Simulation summary

r2SCAN run on Zn2Cd2Se3Te in P3m1 finished: cell volume = 217.8 Å³, number of atoms in the cell = 8, volume per atom = 27.22 Å³
r2SCAN run on IrSr2KH8 in P-3m1 finished: unit-cell volume = 159.7 Å³, number of formula units Z = 1
HSE06 run on Tl2PdIr2FeTi2 in P-4m2 finished: unit cell volume = 125.5 Å³, number of atoms in the cell = 8
r2SCAN+SOC run on Ba2Ag2In in Immm finished: volume of the unit cell (10 atoms) = 315.4 Å³, volume per atom = 31.54 Å³